Computed values

formula	symmetry	experiment	theory	enthalpy of formation [eV per atom]
Al2Si2O7	#14	Al2Si2O7 (metakaolinite): formation enthalpy = -792.7 kcal/mol (298 K)	DFT-r2SCAN	-3.17
ScNiZn4	#12	-	DFT-r2SCAN	-0.27